Computed values

SevenNet-l3i5 (machine-learned potential) run on kesterite Ag2ZnSnTe4 finished: conventional cell volume (Z = 2) = 529.8 Å³, volume per atom = 33.11 Å³
PBEsol run on MnNi2Si in Fm-3m finished: unit cell volume (Z = 4) = 177.6 Å³
r²SCAN run on Cu2UO2(PO4)2 in C2/m finished: cell volume V (Z = 2) = 391.8 Å³
HSE06 run on AcAlN2 in P21/c finished: unit cell volume (16 atoms) = 248.6 Å³, volume per atom = 15.54 Å³
r²SCAN run on Sr3Cu4Ga4 in I-43m finished: volume of the unit cell (22 atoms) = 454.1 Å³
r2SCAN+rVV10 run on WO2I2 in Imm2 finished: cell volume = 245.1 Å³, number of atoms in the cell = 10
r2SCAN+rVV10 run on chalcopyrite CuAlS2 finished: unit cell volume = 290.9 Å³, number of formula units Z = 4, volume per atom = 18.18 Å³
SevenNet-0 (machine-learned potential) run on HfZr2PtAu2Al3 in Amm2 finished: volume of the conventional unit cell (18 atoms) = 334.1 Å³
PBEsol run on MnCr2CuN in P4/mmm finished: unit cell volume = 52.27 Å³, number of formula units Z = 1
non-SCC DFTB (tight binding) run on SiC in P63/mmc finished: cell volume = 46.02 Å³, number of atoms in the cell = 4, volume per atom = 11.50 Å³
PBEsol run on Sc2GaAlN4 in P4/mmm finished: conventional cell volume (8 atoms) = 81.29 Å³
r²SCAN run on RuIrCuAg in P4mm finished: cell volume = 56.67 Å³, number of atoms in the cell = 4